With r2SCAN, we obtain for NaO3RbTi (C2/c, no. 15) (temperature: 600 K) a cubic forces at classical thermal displacements percent of harmonic of 24, a four phonon percent of heat carrying phonons scattering of 26 and a tunnelling percent of conductivity of 19.
With r2SCAN, we obtain for BiGaPd2Ti2 (I-42d, no. 122) (temperature: 600 K) a cubic forces at classical thermal displacements percent of harmonic of 23, a four phonon percent of heat carrying phonons scattering of 8 and a tunnelling percent of conductivity of 4.
With r2SCAN+rVV10, we obtain for In2MnS3Se (P1, no. 1) (temperature: 600 K) a cubic forces at classical thermal displacements percent of harmonic of 29, a four phonon percent of heat carrying phonons scattering of 20 and a tunnelling percent of conductivity of 4.
Calculations on IrPSe (Pca21, no. 29) (temperature: 600 K) with r2SCAN yield a cubic forces at classical thermal displacements percent of harmonic of 13, a four phonon percent of heat carrying phonons scattering of 5 and a tunnelling percent of conductivity of 1.
With r2SCAN+rVV10, we obtain for CuAu-ordered GaSb0.5As0.5 (P-4m2, no. 115) (temperature: 600 K) a cubic forces at classical thermal displacements percent of harmonic of 24, a four phonon percent of heat carrying phonons scattering of 22 and a tunnelling percent of conductivity of 1.
With r2SCAN+U, we obtain for Cr2O6Sr3 (I4/mmm, no. 139) (temperature: 600 K) a cubic forces at classical thermal displacements percent of harmonic of 22, a four phonon percent of heat carrying phonons scattering of 17 and a tunnelling percent of conductivity of 16.
Calculations on Cs2Ga2As2O (C2/m) (at 300 K) with r2SCAN+rVV10 yield a cubic forces at classical thermal displacements percent of harmonic of 22, a four phonon percent of heat carrying phonons scattering of 11 and a tunnelling percent of conductivity of 4.
With r2SCAN, we obtain for Ca2O8Pt3 (C2/m, no. 12) (temperature: 300 K) a cubic forces at classical thermal displacements percent of harmonic of 14, a four phonon percent of heat carrying phonons scattering of 4 and a tunnelling percent of conductivity of 1.
With r2SCAN+U, we obtain for orthorhombic NdCoO3 (Pnma) (at 600 K) a cubic forces at classical thermal displacements percent of harmonic of 21, a four phonon percent of heat carrying phonons scattering of 13 and a tunnelling percent of conductivity of 17.
With r2SCAN, we obtain for EuO8RbS2 (C2/c, no. 15) (temperature: 600 K) a cubic forces at classical thermal displacements percent of harmonic of 19, a four phonon percent of heat carrying phonons scattering of 23 and a tunnelling percent of conductivity of 44.
With r2SCAN+U, we obtain for O12S3V2 (C2/c, no. 15) (temperature: 300 K) a cubic forces at classical thermal displacements percent of harmonic of 14.
Calculations on Ca2RhSnO6 (P21/c) (at 600 K) with r2SCAN yield a cubic forces at classical thermal displacements percent of harmonic of 24, a four phonon percent of heat carrying phonons scattering of 12 and a tunnelling percent of conductivity of 19.
Calculations on InO6Y3 (R-3, no. 148) (temperature: 600 K) with r2SCAN yield a cubic forces at classical thermal displacements percent of harmonic of 21, a four phonon percent of heat carrying phonons scattering of 5 and a tunnelling percent of conductivity of 13.
With r2SCAN, we obtain for CaCu(SeO3)2 (C2/c) (at 600 K) a cubic forces at classical thermal displacements percent of harmonic of 23, a four phonon percent of heat carrying phonons scattering of 16 and a tunnelling percent of conductivity of 26.
Calculations on Ba3MgO6Pt (R-3c, no. 167) (temperature: 600 K) with r2SCAN yield a cubic forces at classical thermal displacements percent of harmonic of 22, a four phonon percent of heat carrying phonons scattering of 9 and a tunnelling percent of conductivity of 17.
With r2SCAN+rVV10, we obtain for As4Ba2Ga2Sr (C2/m, no. 12) (temperature: 600 K) a cubic forces at classical thermal displacements percent of harmonic of 30, a four phonon percent of heat carrying phonons scattering of 10 and a tunnelling percent of conductivity of 15.
Calculations on Ag2ZnF8 (P21/c) (at 300 K) with r2SCAN yield a cubic forces at classical thermal displacements percent of harmonic of 20, a four phonon percent of heat carrying phonons scattering of 16 and a tunnelling percent of conductivity of 19.